ReCs2I6 (Fm-3m, no. 225) | r²SCAN+rVV10 | energy above hull (E_hull): 0.0 meV/atom | atomization energy per atom: 2.93 eV per atom | density: 5.44 g/cc | formation energy per atom including spin-orbit coupling: -0.878 eV per atom
Ir6CoMn (P4/mmm, no. 123) | DFT (r2SCAN) | Mn spin moment magnitude (with SOC): 3.37 Bohr magnetons | Co spin moment magnitude (with SOC): 2.07 Bohr magnetons | Ir spin moment magnitude (with SOC): 0.31 Bohr magnetons | total spin moment (SOC included): 0.49 μB per formula unit
InCaTl2Cl5 (Cmc2_1, no. 36) | r²SCAN+rVV10 | Cl 3p electron count per atom (filled states): 5.6 | normalized first moment of the occupied Cl 3p projected density of states about the VBM: -2.37 eV
Zn4AgRh3 (P4/mmm, no. 123) | DFT (r2SCAN) | C11: 215 GPa | C12: 140 GPa | C13: 129 GPa | C33: 221 GPa | C44: 86.2 GPa | C66: 105 GPa
Ga2Y3Ge2 (C2/m, no. 12) | DFT (r2SCAN) | distance between nearest gallium atoms: 2.47 Å | minimum Ga–Ge interatomic distance: 2.47 Å | minimum Y–Ge interatomic distance: 2.97 Å | minimum Y–Ga interatomic distance: 3.02 Å
Mg2TlCs2Br7 (I4/mmm, no. 139) | r²SCAN+rVV10 | splitting of the top two valence bands: 0.00 eV
HgI2-type zinc chloride, at 300 K | r²SCAN+rVV10 | frequency at 50% cumulative lattice thermal conductivity: 56 cm⁻¹ | frequency at 90% cumulative lattice thermal conductivity: 103 cm⁻¹
Sb in Au | DFT (r2SCAN) | SFE change per unit solute content: -6.535 mJ/m² per at.% | SFE of the pure metal: 32.428 mJ/m² | solute misfit volume: 7.195 Å3
rhombohedral RbYS2(0001)/trigonal Pr2O3(0001) heterojunction | r²SCAN+rVV10 with HSE06 band edges (remark: 4f levels left out) | valence band offset of RbYS2 with respect to Pr2O3: 4.43 eV | conduction band offset of RbYS2 with respect to Pr2O3: 2.45 eV
Sn2Mn6ScGe4 (P6/mmm, no. 191) | DFT (r2SCAN) | minimum Mn–Ge interatomic distance: 2.54 Å | minimum Mn–Sn interatomic distance: 2.72 Å | minimum Sc–Sn interatomic distance: 2.78 Å
Pt2Al3 (P-3m1) | DFT (r2SCAN) | calculated band gap including spin-orbit coupling: 0.00 eV
Im-3m Ta(110) on R-3m CuFeO2(11-20) | r²SCAN+rVV10 (remark: this method failed a lab check: work of separation) | interfacial work of separation: 3.52 J/m²